{"formula": "Li2Nb3O3", "sg": "R-3m", "xc": "DFT-r2SCAN", "magnetic moment [μB per formula unit]": 0.00}